Simulation summary

compound	symmetry	system	functional	remark	result
rhombohedral Nb2Cr3Ga	R-3m, No. 166	-	r2SCAN meta-GGA	-	volume 14.0 Å³ per atom
orthorhombic BaYSn3	Cmcm, No. 63	-	r2SCAN meta-GGA	-	formation energy -0.67 eV per atom
TiPtNiZn	I-4m2	-	HSEsol	-	density of states within about 0.4 eV of the Fermi level 0.208 states/eV per atom
monoclinic W7ReSi4	C2, No. 5	-	r2SCAN meta-GGA	-	net magnetic moment 0.00 μB per atom
tetragonal Ti3NbCo2	P4/mmm, No. 123	-	r2SCAN meta-GGA	-	volume 14.8 Å³ per atom
Sr2AgAl4Ge3	P-4m2	-	r2SCAN meta-GGA	-	interband ε2 (3 eV) 19; interband ε2 (5 eV) 6.0
orthorhombic Ba3AgTl2	Cmmm, No. 65	-	r2SCAN meta-GGA	-	states at the Fermi level 0.50 per eV per atom
tetragonal Ti4VSi3	I4/mcm, No. 140	-	r²SCAN+rVV10	-	bulk modulus 165 GPa
orthorhombic ordered Ge0.0625Si0.9375	Pmm2, No. 25	neutral Si vacancy defect (site 4 of 11), 32-atom cell, Si-rich	DFT (PBEsol)	-	formation energy 3.18 eV
rhombohedral Y8ZnTe4Se3	R-3m, No. 166	-	HSE06 hybrid DFT	-	calculated band gap 0.00 eV
InP(110)/GaSb(110) heterostructure	-	-	r²SCAN+rVV10 with HSE06 band edges	-	valence offset (film less substrate) -1.06 eV
orthorhombic LaNi4Ir	Cmmm, No. 65	-	r2SCAN meta-GGA	metallic, and in good metals electrons carry most of the heat	bulk over shear modulus 2.29; longitudinal sound speed 4.88 km/s; transverse sound speed 2.56 km/s; mean sound speed 2.86 km/s; Debye temperature 348 K; minimum lattice thermal conductivity 0.93 W/(m K)
tetragonal SrLaMo2O8	I-4, No. 82	at 600 K	r²SCAN+U	-	lattice thermal conductivity within one 100 nm grain (a) 1.7 W/(m K); lattice thermal conductivity within one 100 nm grain (b) 1.7 W/(m K); lattice thermal conductivity within one 100 nm grain (c) 1.5 W/(m K)
rhombohedral CuFeF6	R-3, No. 148	-	r²SCAN+U shifted to the HSE06 gap	-	refractive index at 589 nm (across c) 2.00; refractive index at 589 nm (along c) 2.04
Mo3VSe3Te5	P3m1	Al substituting for Mo (site 2 of 3), 1 in 9	PBEsol+DMFT	-	largest lasting moment of a d shell in the paramagnet 0.832 μB; largest instantaneous moment of a d shell 2.008 μB
orthorhombic CuCr2WO8	Cmmm, No. 65	-	r²SCAN+U	-	magnetisation 0.28 T; spin polarisation at Fermi level 100 %
trigonal Cs3Ag2InF9	P-3m1, No. 164	-	HSE06 hybrid DFT	-	calculated gap of one spin 4.39 eV
orthorhombic Li3Ba2AgTe4	Pmc2_1, No. 26	-	an optimally tuned hybrid (PBE-based)	-	tuned share of exact exchange at short range 42.7 %; spread of the Wannier function that it's tuned on 3.31 Å²
monoclinic RaGe7N10	Pc, No. 7	-	G0W0 from r²SCAN (with r²SCAN's spin-orbit coupling added)	-	calculated least direct gap by G0W0 with spin-orbit coupling 4.18 eV; calculated excess of the least direct gap over the band gap by G0W0 with spin-orbit coupling 0.09 eV
hexagonal RuZn2Ga	P6_3/mmc, No. 194	-	DFT (PBEsol)	-	lowest optical phonon at the zone centre (negative if imaginary) 63.44 cm⁻¹; resistivity from phonons at 300 K (in the basal plane) 26.70 μΩ cm; resistivity from phonons at 300 K (along c) 46.71 μΩ cm; electron-phonon coupling constant λ 0.652; electrons' mean free path at 300 K 4.170 nm
cubic Fe15Pd	Pm-3m, No. 221	(221) surface plane	r2SCAN meta-GGA	-	surface energy 2.56 J/m²
GaCl3	C2/m	-	r²SCAN+rVV10	-	field gradient Vzz (Ga) -10.7 ×10²¹ V/m²; field gradient's asymmetry (Ga) 0.83; quadrupole coupling size (Ga) 44.2 MHz; highest NQR line (Ga) 24.5 MHz
hexagonal MgLaSn	P6_3/mmc, No. 194	-	optB88-vdW	doubtful: it includes the strain energy of another functional's geometry	formation energy -0.55 eV per atom
orthorhombic CsXeF5	Pnma, No. 62	-	r²SCAN+rVV10	-	density 4.66 g/cm³; energy above competing phases -34 meV/atom; cohesive energy 2.25 eV/atom